Simulation summary

With PBEsol, we obtain for AgNb8 (#139) (+0.5% biaxial strain in the (001) plane) (remark: without LO-TO splitting) a highest phonon wavenumber at q = 0 (without LO–TO splitting) of 225 cm⁻¹.